Computed values

Ta2Se [P4/mmm] by r²SCAN => conventional cell volume 236.5 Å³, number of atoms in the cell 12, volume per atom 19.71 Å³
Li2MgGeO4 [Pmn21] by PBE => unit-cell volume 178.4 Å³, number of formula units Z 2, volume per atom 11.15 Å³
hexagonal ScTi$_{3}$ [P6$_{3}$/mmc, no. 194] by CHGNet 0.3.0 (machine-learned potential) => conventional cell volume 148.6 Å³, number of formula units Z 2
Ba2In4AsP3 [P3m1] by r2SCAN+rVV10 => unit cell volume 282.5 Å³, number of formula units Z 1, volume per atom 28.25 Å³